First-principles data

La5Sn3N [C2/m] by r2SCAN → conventional cell volume (Z = 4) 1069 Å³, volume per atom 29.69 Å³